Simulation summary

formula  symmetry  system  method  remark  result
ZnRh2Se4  Fd-3m  -  r2SCAN + SOC  The undoped crystal's own electrons and holes change the coefficient by 10 μV/K or more up to 10¹⁹ per cm³ at 600 K and up to 10²⁰ at 900 K, and the second set's often at heavier doping and lower temperature too. Those values, of which some even have their sign reversed, hang on the gap, and on giving electrons and holes the same relaxation time. r2SCAN usually makes a gap too narrow. HSE06 gives these bands a gap of 1.17 eV  ni at 300 K 1e+15 cm^-3; ni at 600 K 1.1e+18 cm^-3; ni at 900 K 1.4e+19 cm^-3
Pb(NH3)2F2  C2/m  -  HSE  -  calculated electronic band gap 4.32 eV
MgTiN2  Pnma  -  r²SCAN  -  pressure dependence ∂νi/∂P of the highest-frequency vibration 4.4 cm-1/GPa; Grüneisen parameter of the highest-frequency mode 1.00; lowest Grüneisen parameter among modes from 50 cm-1 upward -1.3; bulk modulus 174 GPa
tetragonal Ge  P4₃2₁2  under +3.38% shear between [110] and [001]  HSE  -  calculated electronic band gap 0.88 eV
tetragonal thallium vanadium chloride (Tl₂VCl₅)  P4/mmm  -  r2SCAN+U+rVV10  -  electron density-of-states effective mass 7.3 m₀; effective density of states in the conduction band at 300 K 4.9e+20 cm^-3; separation between the lowest conduction band and the next one of the same spin 1.11 eV; mh 5.8 m₀; m*_DOS,h 8.2 m₀; 300 K effective density of valence-band states NV 5.8e+20 cm^-3
tetragonal intermetallic MgTiCu₄  P4/mmm  neutral Cu vacancy (VCu) (14-fold site), simulation box of 24 atoms  BLYP  doubtful  total magnetization of the cell 2.281 μB
cubic francium silver bismuth chloride (Fr₂AgBiCl₆)  Fm-3m  neutral Cl vacancy (VCl), simulation box of 30 atoms  HSE  doubtful  calculated widest gap in the density of states around EF 1.242 eV
orthorhombic intermetallic Ca₃MgIn  Cmcm  -  r²SCAN  -  average QTAIM atomic volume of Ca 19.1 Å^3; average QTAIM atomic volume of Mg 44.1 Å^3; average QTAIM atomic volume of In 57.9 Å^3